Computed values

Mg2ZnN2 [I4/mmm, No. 139]; PET-OMat-S+D3(BJ) (machine-learned potential); cell volume V 117.6 Å³; number of formula units Z 2; volume per atom 11.76 Å³
Cs4AuSn3 [I-4, No. 82]; DFT (r2SCAN); unit cell volume 2870 Å³; number of atoms in the cell 64
CrAl6 [Cmcm, No. 63]; DFT (r2SCAN); unit cell volume 439.9 Å³; number of atoms in the cell 28
TiNbC2 [P4/mmm]; revPBE; volume of the conventional unit cell (4 atoms) 43.44 Å³
Rb4Mn3O6 [P-1]; PBE+U; cell volume (Z = 1) 272.7 Å³
RhPt3 [Fmmm, No. 69]; SCAN+rVV10; cell volume 230.3 Å³; number of formula units Z 4; volume per atom 14.39 Å³
LiAgO [Cmmm, No. 65]; HISS; unit cell volume (12 atoms) 145.9 Å³; volume per atom 12.15 Å³
WAu [Cmme, No. 67]; DFT (r2SCAN); cell volume (Z = 4) 133.2 Å³; volume per atom 16.64 Å³
La2Ti2O7 [Cmc21, No. 36]; DFT (r2SCAN); volume of the unit cell 558.4 Å³; number of formula units Z 4
In2TeSe [Cm, No. 8]; PET-MAD-S 1.6+D3(BJ) (machine-learned potential); unit cell volume 777.6 Å³; number of formula units Z 6
CoFe2S4 [Fd-3m, No. 227]; DFT-PBE; unit cell volume (Z = 8) 820.4 Å³; volume per atom 14.65 Å³
K4MgCr2F11 [C2/c, No. 15]; r2SCAN+U; volume of the conventional unit cell (Z = 4) 1061 Å³
BP [P63/mmc, No. 194]; DFT-PBEsol; cell volume V (4 atoms) 40.44 Å³
Fe3Ni3P2 [C2, No. 5]; DFT (r2SCAN); volume of the unit cell (32 atoms) 355.8 Å³
In5Al3As4Sb4 [R3m, No. 160]; DFT-PBEsol; unit-cell volume (hexagonal axes) 1404 Å³; number of atoms in the cell 48
Zr2Mo2C3 [C2/m, No. 12]; DFT (r2SCAN); unit cell volume (Z = 2) 184.1 Å³; volume per atom 13.15 Å³
Hf2ZrSe4Te2 [P-3m1, No. 164]; rev-vdW-DF2; unit-cell volume (Z = 1) 239.9 Å³; volume per atom 26.66 Å³
α-PbO2 [Pbcn, No. 60]; DFT (r2SCAN); cell volume (Z = 4) 164.4 Å³; volume per atom 13.70 Å³
CsCaZrF7 [Cmcm, No. 63]; DFT (r2SCAN); unit cell volume 677.6 Å³; number of formula units Z 4
ordered Cd0.25Zn0.75Te [I-42m, No. 121]; DFT (LDA); volume of the conventional unit cell (16 atoms) 448.7 Å³
MoZn7 [Fm-3m]; optPBE-vdW; unit cell volume 485.8 Å³; number of formula units Z 4
YSc4Zr [Amm2, No. 38]; DFT-PBEsol; unit cell volume (Z = 2) 293.5 Å³; volume per atom 24.46 Å³
SrCa2LaNi [P4/mmm, No. 123]; DFT (r2SCAN); unit cell volume (Z = 1) 182.3 Å³; volume per atom 36.45 Å³
Tb4Si3S12 [P21/c]; DFT (r2SCAN); unit-cell volume (Z = 4) 1759 Å³; volume per atom 23.15 Å³